First-principles data

DFT-r2SCAN predicts that Ti<sub>3</sub>CAs (Cmcm, No. 63) (spin-orbit: if heavy) has a line resistivity at 8 nm linewidth and 300 K (square cross-section, r2SCAN with any spin-orbit coupling correction) of 31.6 μΩ cm. DFT-r2SCAN gives Y<sub>2</sub>PS (R-3m, No. 166) a line resistivity at 8 nm linewidth and 300 K (square cross-section, r2SCAN with any spin-orbit coupling correction) of 34.6 μΩ cm, a Drude relaxation time at 300 K (r2SCAN, with any spin-orbit correction) of 12.2 fs, a Ziman resistivity ρ<sub>e</sub>-ph at T = 77 K (r²SCAN plus SOC correction, if any) of 1.86 μΩ cm, an unscreened free-carrier plasma energy (r2SCAN meta-GGA, any SOC correction included) of 5.18 eV, a r2SCAN phonon-limited temperature coefficient of resistivity α at 300 K with any correction for spin-orbit coupling of 0.379 % per K and a ρ<sub>max</sub>/ρ<sub>min</sub> over directions (r2SCAN, SOC-corrected where applicable) of 1.12. DFT-r2SCAN gives Zr<sub>4</sub>InN<sub>3</sub> (P6<sub>3</sub>/mmc, No. 194) a line resistivity at 8 nm linewidth and 300 K (square cross-section, r2SCAN with any spin-orbit coupling correction) of 89.1 μΩ cm, a Drude relaxation time at 300 K (r2SCAN, with any spin-orbit correction) of 13.0 fs, a Ziman resistivity ρ<sub>e</sub>-ph at T = 77 K (r²SCAN plus SOC correction, if any) of 5.94 μΩ cm, an unscreened free-carrier plasma energy (r2SCAN meta-GGA, any SOC correction included) of 2.47 eV, a temperature coefficient of resistivity (TCR) due to electron-phonon scattering at 300 K of 0.429 % per K and a ρ<sub>max</sub>/ρ<sub>min</sub> over directions (r2SCAN, SOC-corrected where applicable) of 1.04.